Calculated properties

| compound | space group | system | functional | remark | result |
|---|---|---|---|---|---|
| monoclinic HfTiO₄ (hafnium titanate) | P2/c | vacancy on the Hf sublattice, under the most favorable growth conditions for the defect | r²SCAN with HSE06 band edges | - | E_form at the VBM (q = +3) 3.42 eV; E_form at the VBM (q = +2) 4.54 eV; E_form at the VBM (q = +1) 5.52 eV; E_form at the VBM (q = 0) 6.90 eV; E_form at the VBM (q = -1) 8.34 eV |
| cubic antiperovskite Na₃OCl | - | Mg-on-Na substitution, under the most favorable growth conditions for the defect | r²SCAN with HSE06 band edges | further charges may be stable | E_form at the VBM (q = +1) -1.23 eV; E_form at the VBM (q = 0) 2.33 eV |
| orthorhombic PtGeSe | Pca2₁ | vacancy on the Se sublattice, under the most favorable growth conditions for the defect | r²SCAN with HSE06 band edges | - | E_form at the VBM (q = +2) 0.96 eV; E_form at the VBM (q = +1) 1.63 eV; E_form at the VBM (q = 0) 2.16 eV |
| perovskite calcium stannate | - | Sn self-interstitial, under the most favorable growth conditions for the defect | r²SCAN with HSE06 band edges | further charges may be stable | E_form at the VBM (q = +4) -4.66 eV; E_form at the VBM (q = +2) 0.01 eV; E_form at the VBM (q = +1) 4.10 eV; E_form at the VBM (q = 0) 8.27 eV |
| orthorhombic CsSmSiS₄ | P2₁2₁2₁ | Co-on-Sm substitution, under the most favorable growth conditions for the defect | r²SCAN+rVV10 with HSE06 band edges | - | E_form at the VBM (q = +2) 0.12 eV; E_form at the VBM (q = +1) 1.15 eV; E_form at the VBM (q = 0) 1.59 eV; E_form at the VBM (q = -1) 3.16 eV; E_form at the VBM (q = -2) 6.33 eV |
| Nb2Pd3Se8 | Pbam | Br on Se's site, site 4h at 0.07 0.38 0.5, in the growth that favours it most | r²SCAN with HSE06 band edges | further charges may be stable | E_form at the VBM (q = +1) -0.11 eV; E_form at the VBM (q = 0) 0.68 eV; E_form at the VBM (q = -1) 1.86 eV |
| monoclinic ZnGeAsP | Cc | Mn-on-Zn substitution, under the most favorable growth conditions for the defect | r²SCAN with HSE06 band edges | further charges may be stable | E_form at the VBM (q = -1) 1.90 eV; E_form at the VBM (q = -2) 3.87 eV |
| scheelite-type calcium selenate | - | F-on-O substitution, at the chemical potentials of the host's decomposition phases | r²SCAN with HSE06 band edges | - | E_form at the VBM (q = +1) -0.92 eV; E_form at the VBM (q = 0) 1.17 eV; E_form at the VBM (q = -1) 4.33 eV |
| monoclinic Ba₂ZnSi₂O₇ | C2/c | vacancy on the O sublattice, 8f site at (0.2, 0.16, 0.76), most favorable growth conditions for the defect | r²SCAN with HSE06 band edges | further charges may be stable | E_form at the VBM (q = 0) 1.83 eV |
| Zn2P2S6 | C2/m | F on S's site, site 8j at 0.25 0.33 0.25, in the growth that favours it most | r²SCAN+rVV10 with HSE06 band edges | - | E_form at the VBM (q = +1) -0.32 eV; E_form at the VBM (q = -1) 2.48 eV |
| wurtzite magnesium selenide | - | Mg self-interstitial, under the most favorable growth conditions for the defect | r²SCAN+rVV10 with HSE06 band edges | further charges may be stable | E_form at the VBM (q = +2) -3.48 eV |
| tetragonal Ca₂GeSiN₄ | I4̄ | Al-on-Si substitution, at the chemical potentials of the host's decomposition phases | r²SCAN with HSE06 band edges | - | E_form at the VBM (q = +3) 1.62 eV; E_form at the VBM (q = +2) 1.45 eV; E_form at the VBM (q = 0) 2.13 eV; E_form at the VBM (q = -1) 2.97 eV |
| hexagonal La₃BeAlS₇ | P6₃ | vacancy on the Al sublattice, under the most favorable growth conditions for the defect | r²SCAN with HSE06 band edges | further charges may be stable | E_form at the VBM (q = -1) 2.25 eV; E_form at the VBM (q = -3) 3.42 eV |
| NaCa2Si3O8(OH) | P-1 | H vacancy, in the growth that favours it most | r²SCAN with HSE06 band edges | - | E_form at the VBM (q = +1) 1.08 eV; E_form at the VBM (q = 0) 1.59 eV; E_form at the VBM (q = -1) 3.45 eV |
| monoclinic K₃NaTh₂O₆ | C2/c | Na on the K site, Wyckoff position 4c at (0.25, 0.25, 0), growth conditions giving the defect its lowest formation energy | r²SCAN with HSE06 band edges | - | E_form at the VBM (q = 0) 0.17 eV; E_form at the VBM (q = -2) 11.44 eV |
| tetragonal Pb₂ZrTiO₆ (PZT 50/50) | P4mm | Zr on the Ti site, under the most favorable growth conditions for the defect | r²SCAN with HSE06 band edges | further charges may be stable | E_form at the VBM (q = +2) 0.23 eV; E_form at the VBM (q = 0) 0.30 eV |
| cubic Mg₃ZnTe₄ | P4̄3m | Li-on-Mg substitution, under the most favorable growth conditions for the defect | r²SCAN+rVV10 with HSE06 band edges | further charges may be stable | E_form at the VBM (q = +1) 1.33 eV; E_form at the VBM (q = 0) 1.03 eV; E_form at the VBM (q = -1) 1.59 eV |
| monoclinic Ba₂LaBiO₆ | C2/m | Mn-on-Bi substitution, under the most favorable growth conditions for the defect | r²SCAN with HSE06 band edges | further charges may be stable | E_form at the VBM (q = -2) 6.24 eV; E_form at the VBM (q = -3) 9.42 eV |
| orthorhombic BaCaMgAsP | Cmc2₁ | Al-on-Mg substitution, under the most favorable growth conditions for the defect | r²SCAN+rVV10 with HSE06 band edges | further charges may be stable | E_form at the VBM (q = +1) -0.83 eV; E_form at the VBM (q = 0) 0.47 eV |
| monoclinic Rb₂AgAs₃Se₆ | P2₁/c | Pr-on-Ag substitution, under the most favorable growth conditions for the defect | r²SCAN+rVV10 with HSE06 band edges | further charges may be stable | E_form at the VBM (q = +2) 0.62 eV; E_form at the VBM (q = +1) 1.28 eV; E_form at the VBM (q = 0) 1.87 eV |
| cubic CdZn₇Se₈ | F4̄3m | Se on the Cd site, under the most favorable growth conditions for the defect | r²SCAN with HSE06 band edges | further charges may be stable | E_form at the VBM (q = +2) 0.51 eV; E_form at the VBM (q = +1) 0.84 eV; E_form at the VBM (q = 0) 1.60 eV; E_form at the VBM (q = -1) 3.46 eV; E_form at the VBM (q = -2) 5.29 eV |
| rhombohedral Ti₃W(PO₄)₆ | R3 | N-on-O substitution, 9b position, fractional coordinates 0.18, 0.72, 0.83, optimal growth conditions for forming the defect | r²SCAN with HSE06 band edges | - | E_form at the VBM (q = +1) 2.20 eV; E_form at the VBM (q = 0) 3.92 eV; E_form at the VBM (q = -1) 6.21 eV |
| monoclinic KH₃Se₂O₈ | P2₁/c | vacancy on the H sublattice, Wyckoff position 4e at (0.23, 0.57, 0.5), chemical potentials fixed by the host's decomposition products | r²SCAN with HSE06 band edges | - | E_form at the VBM (q = +1) -0.48 eV; E_form at the VBM (q = 0) 1.47 eV; E_form at the VBM (q = -1) 3.10 eV |
| monoclinic Tb₃ONSe₂ | C2/m | As-on-Se substitution, 4i site at (0.37, 0, 0.53), under the growth conditions most favorable for the defect | r²SCAN with HSE06 band edges | further charges may be stable | E_form at the VBM (q = 0) 1.43 eV; E_form at the VBM (q = -1) 2.59 eV |
| monoclinic CdGeAsP | Cc | H in an interstitial position, under the most favorable growth conditions for the defect | r²SCAN with HSE06 band edges | further charges may be stable | E_form at the VBM (q = +1) 0.86 eV; E_form at the VBM (q = -1) 2.77 eV |
| monoclinic V₂Te₂O₉ | P2₁/c | vacancy on the O sublattice, crystallographic site 4e at (0.19, 0.64, 0.95), synthesis conditions most favoring the defect | r²SCAN with HSE06 band edges | further charges may be stable | E_form at the VBM (q = +2) -3.50 eV; E_form at the VBM (q = +1) -1.40 eV |
| tetragonal AgCuGa₂Se₄ | I4̄ | vacancy on the Cu sublattice, under the most favorable growth conditions for the defect | r²SCAN with HSE06 band edges | - | E_form at the VBM (q = 0) 0.39 eV; E_form at the VBM (q = -1) 0.43 eV |
| half-Heusler TaCoSn | - | B-on-Sn substitution, under the most favorable growth conditions for the defect | r²SCAN with HSE06 band edges | further charges may be stable | E_form at the VBM (q = -1) 4.29 eV |
| GeS2 | P42/nmc | O on S's site, in the growth that favours it most | r²SCAN+rVV10 with HSE06 band edges | - | E_form at the VBM (q = 0) 0.62 eV; E_form at the VBM (q = -1) 3.07 eV; E_form at the VBM (q = -2) 5.37 eV |
| Ra2SrSe3 | P-3m1 | La on Ra's site, in the growth that favours it most | r²SCAN+rVV10 with HSE06 band edges | further charges may be stable | E_form at the VBM (q = +1) -2.27 eV |
| monoclinic Zr₃O₃N₂ | Cm | vacancy on the N sublattice, Wyckoff 2a (0.56, 0, 0.36), at the chemical potential limit that most favors the defect | r²SCAN with HSE06 band edges | further charges may be stable | E_form at the VBM (q = +3) -4.19 eV; E_form at the VBM (q = +2) -2.50 eV; E_form at the VBM (q = +1) -0.29 eV |
| tetragonal MgP₂ | P4₃2₁2 | Se-on-P substitution, 8b position, fractional coordinates 0.02, 0.02, 0.63, optimal growth conditions for forming the defect | r²SCAN with HSE06 band edges | - | E_form at the VBM (q = +1) 0.72 eV; E_form at the VBM (q = 0) 2.17 eV; E_form at the VBM (q = -1) 3.68 eV |